DFT results

DFT (r2SCAN) gives Sc6CuZn3 [P2_1/m] a N(EF) of 0.77 per eV per atom. DFT (r2SCAN) gives Np2Rh3As [R-3m] a calculated bandgap energy of 0.0 eV. r2SCAN with HSE06 band edges predicts that Li on Mg's site in Mg3WN4 [Pmn21] (site 2a at 0 0.16 0, in the growth that favours it most) (remark: further charges may be stable) has a defect formation energy with EF halfway between the VBM and CBM of 0.97 eV. DFT (r2SCAN) gives KNaTeO3·3H2O [P31c] (calculated at 300 K) a frequency at which the normalised accumulated lattice thermal conductivity for 100 nm crystallites reaches 50% of 42 cm^-1. r2SCAN+rVV10 gives C7H5Br2O2Re [P2_1/m] (remark: without LO-TO splitting) an ω_max(Γ) of 3262 cm^-1. DFT (r2SCAN) predicts that Ba2HoNbO6 [Fm-3m] has an atomic volume of 15 Å³/atom. DFT (r2SCAN) predicts that TiTaMnFe [P4mm] has a Fermi-level DOS projected onto Ti 3d orbitals (per eV per Ti atom) of 0.16, a Fermi-level DOS projected onto Ta 5d orbitals (per eV per Ta atom) of 0.14, a Fermi-level DOS projected onto Mn 3d orbitals (per eV per Mn atom) of 0.16 and a Fermi-level DOS projected onto Fe 3d orbitals (per eV per Fe atom) of 0.40. r2SCAN with HSE06 band edges predicts that Ga on Ge's site in antifluorite Mg2Ge [Fm-3m] has a transition level ε(0/-1) measured from the VBM of 0.02 eV and a transition level ε(0/-1) measured down from the CBM of 0.49 eV. DFT (PBEsol) gives InGa3As3N [Pm] a formation energy from the elements of -0.2 eV atom⁻¹. DFT (r2SCAN) gives AuSb2P [Pmm2] a calculated band-gap energy (incl. SOC) of 0.00 eV. DFT (r2SCAN) predicts that amorphous Sn49In29Zn22 oxide (remark: a learned potential made the glass) has a static relative permittivity of 14.652. DFT (PBEsol) gives CdGa2O4 [P-42m] (+2.4% biaxial strain in the (001) plane, other dimensions held) a strain energy per atom of 10.25 meV atom⁻¹ and an average of the two in-plane principal stresses (tension taken as positive) of 4.686 GPa. DFT (r2SCAN) gives Zr6IrZn5 [Cmmm] a formation energy from the elements of -0.4 eV atom⁻¹. r2SCAN+U gives Tl2AgPuCl6 [P2_1/c] a calculated direct band gap of 1.99 eV and a calculated band-gap energy (incl. SOC) of 1.85 eV. DFT (r2SCAN) gives MnAlSi [Pnma] (remark: doubtful) an average electron effective mass of 1.05 mₑ. DFT (PBEsol) gives Ga2Al4Sb5As [Cm] an average electron effective mass of 0.07 mₑ. r2SCAN+rVV10 gives a Ti5Si4(101)/Rb2O(110) stack, lattice match 2 (remark: this method failed a lab check: work of separation) an interfacial work of separation of 1.45 J m⁻². r2SCAN+rVV10 predicts that a Nb(110)/SrGa4O7(001) stack has a shortest nearest-neighbour distance across the interface of 2.10 Å and an interface dipole of 1.37 eV. DFT (r2SCAN) predicts that SrAgAl4 [Cmcm] has a main component Vzz of the EFG tensor at Sr of 3.64 ×10²¹ V/m², an asymmetry parameter of the electric field gradient at Sr of 0.28, a magnitude of CQ(Sr) of 26.8 MHz, a max. NQR freq. (Sr) of 4.44 MHz, a main component Vzz of the EFG tensor at Ag of 1.01 ×10²¹ V/m² and an asymmetry parameter of the electric field gradient at Ag of 0.14. DFT (r2SCAN) predicts that Ti3PdPtIn3 [P-6] has a number of 3d electrons per titanium atom in filled states of 2.8, a normalized first moment of the occupied Ti 3d projected density of states about EF of -1.87 eV, a number of 4d electrons per palladium atom in filled states of 9.2, a normalized first moment of the occupied Pd 4d projected density of states about EF of -3.81 eV, a number of 5d electrons per platinum atom in filled states of 8.9 and a normalized first moment of the occupied Pt 5d projected density of states about EF of -4.19 eV. r2SCAN+rVV10 gives Al2O3–SiO2 glass (35.1 mol% Al2O3, 64.9 mol% SiO2) (remark: a learned potential made the glass) a Cahill–Pohl κ_min at room temperature of 1.2 W/(m K), a Cahill–Pohl κ_min(T → ∞) of 1.4 W/(m K), a longitudinal acoustic velocity of 6.55 km/s and a transverse sound velocity vt of 3.76 km/s. r2SCAN+rVV10 with HSE06 band edges gives a Sr_Ra center in Ra2SrSe3 [P-3m1] (growth conditions giving the lowest defect formation energy) a formation energy at the VBM for charge state +2 of 0.49 eV, a formation energy at the VBM for charge state +1 of 0.08 eV and a formation energy at the VBM for charge state 0 of 0.14 eV. DFT (r2SCAN) predicts that Mg3IrGa3Ge2 [P-62m] has a DOS at EF with SOC of 0.39 per eV per atom. DFT (LDA) gives Rb3Sc3TeSe5 [Cm] a reciprocal of the direction-averaged inverse hole effective mass of 0.356 mₑ.